Calculated properties

| formula | space group | experiment | functional | result |
|---|---|---|---|---|
| In7Cr9S24 | Cm | - | DFT-r2SCAN | shear modulus 31.5 GPa; elastic modulus 82.0 GPa; Poisson's ratio ν 0.30; mass density 4.09 g/cm³; bulk modulus B 68.4 GPa; Ranganathan–Ostoja-Starzewski anisotropy index 0.61 |
| Cu2BeSiTe4 | I-42m | - | HSE06+SOC | undoped electrical conductivity over relaxation time along the a axis at 300 K 5e-06 ×10¹⁸ per Ω m s; undoped electrical conductivity over relaxation time along the a axis at 600 K 0.0074 ×10¹⁸ per Ω m s; undoped electrical conductivity over relaxation time along the a axis at 900 K 0.12 ×10¹⁸ per Ω m s; undoped electrical conductivity over relaxation time along the c axis at 300 K 3.3e-06 ×10¹⁸ per Ω m s; undoped electrical conductivity over relaxation time along the c axis at 600 K 0.0048 ×10¹⁸ per Ω m s; undoped electrical conductivity over relaxation time along the c axis at 900 K 0.073 ×10¹⁸ per Ω m s |
| Ba8CuAu2 intermetallic | C2/m | - | DFT-r2SCAN | principal component of the electric field gradient at the copper site -0.74 ×10²¹ V/m²; asymmetry parameter η of the Cu EFG tensor 0.67; magnitude of the Cu quadrupole coupling constant 3.91 MHz; highest nuclear quadrupole resonance frequency of copper 2.10 MHz |
| Mg8RuAg2 intermetallic | C2/m | - | DFT-r2SCAN | Ru 4d orbital occupancy per atom 8.3; barycentre of the filled part of the Ru 4d band referenced to the Fermi energy -1.51 eV; Ag 4d orbital occupancy per atom 9.9; barycentre of the filled part of the Ag 4d band referenced to the Fermi energy -5.46 eV |
| La2CoNi3Ge4 (lanthanum cobalt nickel germanide) | P-4m2 | - | DFT-r2SCAN | density of states at the Fermi energy 0.56 per eV per atom |
| cubic BaCeO3 | - | BaCeO3 (Pnma): optical gap = 3.1 eV (powder, onset of absorption edge, air-annealed, optical transmission) | DFT-HSE06 | computed Eg 4.3 eV |
| CaAlB3O7 | Cmme | - | DFT-r2SCAN | electron Fröhlich coupling constant 3.32; electron polaron stabilization energy 275 meV; e⁻ polaron eff. mass 2.0 m_e; mean polar LO phonon energy 79 meV |
| Ba3ZnNb2O9 (barium zinc niobium oxide) | P-3m1 | - | DFT-r2SCAN | high-frequency edge of the phonon DOS 800 1/cm; highest LO phonon frequency at Γ 787 1/cm; centroid of the phonon DOS 296 1/cm; TD derived from the average phonon frequency 567 K; largest gap in the phonon spectrum 76 1/cm; ZPVE 55.0 meV per atom |